| Formula | Space group | Case | Functional | Remark | Result |
|---|---|---|---|---|---|
| Heusler TiCo2Al | Fm-3m | +2% uniaxial strain along [110], other dimensions held | EAM (force field) | without LO-TO splitting | highest zone-center phonon frequency 269 cm-1 |
| RbK2SbBr8 | P-1 | - | r2SCAN+rVV10 | - | electrons per atom (filled shells, Rb 4p) 6.0; band centre from the valence band top (filled shells, Rb 4p) -9.83 eV; electrons per atom (filled shells, K 3p) 6.0; band centre from the valence band top (filled shells, K 3p) -12.39 eV; electrons per atom (filled shells, Sb 5s) 1.5; band centre from the valence band top (filled shells, Sb 5s) -9.83 eV |
| hexagonal Mg2 O8 Ti3 | P63mc, hexagonal | Ti monovacancy, at the chemical potential limit most favorable to the defect | r2SCAN with HSE06 band edges | - | formation energy with Fermi level at valence band top (charge +2) 3.38 eV; formation energy with Fermi level at valence band top (charge 0) 5.28 eV; formation energy with Fermi level at valence band top (charge -1) 7.10 eV; formation energy with Fermi level at valence band top (charge -3) 11.31 eV; formation energy with Fermi level at valence band top (charge -4) 13.44 eV |
| tetragonal Ag1 Au1 Zr2 | P4/mmm, tetragonal | (110) facet, slab thickness = 4.3 Å | r2SCAN+SOC | - | work function 3.64 eV |
| monoclinic Ca1 Sc2 Se4 Y1 | P2/m, monoclinic | - | DFT (r2SCAN) | - | bulk modulus 77 GPa |
| La5Si3 in contact with Ge(100) | - | - | r2SCAN with HSE06 band edges | - | electron barrier 0.417 eV; hole barrier 0.235 eV |
| orthorhombic Ca2 Cl1 Cr1 O4 | Pbcm, orthorhombic | - | r2SCAN + SOC | - | spin magnetisation 0.10 T |
| trigonal F6 Hf1 In2 | P-3m1, trigonal | - | DFT (r2SCAN) | - | elastic constant (C11) 28.5 GPa; elastic constant (C12) 8.3 GPa; elastic constant (C13) 7.2 GPa; elastic constant (C33) 13.3 GPa; elastic constant (C44) 10.8 GPa; elastic constant (C14) 2.7 GPa |